Simulation summary

Ba6SrZr(BO3)6 in R-3 was studied in r²SCAN, where its Ba RMS displacement per axis at 298 K equals 0.094 Å, its Sr RMS displacement per axis at 298 K equals 0.088 Å, its Zr RMS displacement per axis at 298 K equals 0.071 Å, its B RMS displacement per axis at 298 K equals 0.086 Å and its O RMS displacement per axis at 298 K equals 0.103 Å.
Within r²SCAN, Pt6CoW in C2/m, monoclinic is found to have an intraband plasma frequency of 3.80 eV, a Fermi velocity vF (rms) of 3.74 ×10⁵ m/s, a product of electrical resistivity ρ and carrier mean free path λ of 13.9 ×10⁻¹⁶ Ω m², a lowest Drude plasma frequency of 3.41 eV, a ħω_p (max) of 4.39 eV and a ρλ product along the best axis of 11.1 ×10⁻¹⁶ Ω m².
Within r2SCAN+rVV10, a (1 0 1)-oriented surface of HfBaSe3 in Pnma, orthorhombic is found to have a valence band maximum below the vacuum level of 5.2 eV.
Fe6Ca2O11 in R-3m, rhombohedral was studied in r²SCAN, where its formation energy equals -1.9 eV/atom.
Within HSE, hole transport in Ruddlesden–Popper TiPrNaO4 is found to have a thermoelectric power at 900 K and a carrier density of 1e+18 cm⁻³ of 875 μV/K, a thermoelectric power at 900 K and a carrier density of 1e+19 cm⁻³ of 677 μV/K, a thermoelectric power at 900 K and a carrier density of 1e+20 cm⁻³ of 479 μV/K and a thermoelectric power at 900 K and a carrier density of 1e+21 cm⁻³ of 282 μV/K.
BaAgP(0001) [P6_3/mmc] grown on MoTe2(0001) [P6_3/mmc] was studied in r2SCAN+rVV10 with HSE06 band edges, where its ΔEv (film relative to the substrate) equals 1.37 eV and its ΔEc (film relative to the substrate) equals 0.895 eV.
WNa2O4 in Fd-3m, cubic was studied in GW (G₀W₀@r2SCAN), where its theoretical band gap equals 7.9 eV.
Within r2SCAN+rVV10, MgAg2Br4 in I-42m, tetragonal is found to have an average Bader charge of Ag of 0.48 e, an average Bader charge of Mg of 1.69 e and an average Bader charge of Br of -0.66 e.
Within r²SCAN, In4IrRh in P4/mmm, tetragonal is found to have an EFG asymmetry parameter η at the Rh site of 0.00, an EFG tensor eigenvalue Vzz for In of 27.6 ×10²¹ V/m², an EFG asymmetry parameter η at the In site of 0.58, a magnitude of CQ(In) of 515 MHz and a highest NQR transition frequency for In of 83.4 MHz.
CrLa2C2 in P4_2/mnm, tetragonal was studied in r²SCAN, where its occupied C 2p band centre relative to EF equals -2.98 eV.
Within r²SCAN, Ti6Al2N in I4/mmm is found to have a dip position in the reflection spectrum of 620 nm and a reflectivity at the dip wavelength of 46 %.
NbUAgO6 in P-31c, trigonal was studied in r2SCAN shifted to the HSE06 gap, where its refractive index for 589 nm light polarised normal to the c axis equals 2.48 and its real part of the refractive index for E ∥ c at 589 nm equals 2.18.
Within r2SCAN+rVV10, KGeAs in P6_3mc, hexagonal is found to have a 3p orbital population per K atom (occupied states) of 6.0, an occupied K 3p band centre relative to the VBM of -15.08 eV, a 4s orbital population per Ge atom (occupied states) of 1.6, an occupied Ge 4s band centre relative to the VBM of -8.02 eV, a 4p orbital population per Ge atom (occupied states) of 2.6 and an occupied Ge 4p band centre relative to the VBM of -3.12 eV.
S substituting for Te in sphalerite ZnTe (in the growth environment that most promotes this defect) was studied in r2SCAN+rVV10 with HSE06 band edges, where its formation energy at the VBM for charge state 0 equals 0.42 eV and its formation energy at the VBM for charge state -1 equals 3.32 eV.
SnHf2P in P6_3/mmc, hexagonal was studied in r²SCAN, where its 3p orbital population per P atom (occupied states) equals 3.7 and its occupied P 3p band centre relative to EF equals -4.63 eV.
Within Boltzmann equation in r2SCAN+U, MoTaO4 in I4_1md, tetragonal (temperature: 300) is found to have a mean relative phonon linewidth at 300 K (BTE, r2SCAN+U) of 1.14 % and a relative contribution of phonon coherences to the lattice thermal conductivity at 300 K (BTE, r2SCAN+U) of 2.24 %.